Computed values

crystal, symmetry, theory, spectral width of the hyperbolic regime [eV], interband ε2 averaged over 800–2500 nm
Al2Zn3, #70, r²SCAN, 0.00, 23